Task: estimate the PET-OMat-S (machine-learned potential) result for monoclinic PdLiPt3 (space group P2/m, monoclinic).
Answer: conventional cell volume 148.8 Å³ and number of formula units Z 2